GaAl3Te6 (P1), Be on Al's site
functional: r2SCAN, against HSE06's band edges
acceptor transition level of the dopant relative to the valence-band maximum: 0.40 eV
depth of the deepest CTL from the closest band edge: 0.40 eV